| formula | space group | method | result |
|---|---|---|---|
| Ba2YZrO6 | C2/m, No. 12 | MACE-MPA-0 (machine-learned potential) | volume 16.4 Å3/atom |
| Co3Ni4Rh | C2/m, No. 12 | r²SCAN | 44 component of the elastic stiffness tensor in Voigt notation 103 GPa; 55 component of the elastic stiffness tensor in Voigt notation 85.7 GPa; 66 component of the elastic stiffness tensor in Voigt notation 76.7 GPa; 15 component of the elastic stiffness tensor in Voigt notation 27.4 GPa; 25 component of the elastic stiffness tensor in Voigt notation -7.6 GPa; 35 component of the elastic stiffness tensor in Voigt notation -29.6 GPa |
| AuO | P2_1/c, No. 14 | r²SCAN | 46 component of the elastic stiffness tensor in Voigt notation -9.9 GPa |
| MgScInCl6 | P-31c, No. 163 | HSE06 | calculated bandgap energy 3.60 eV |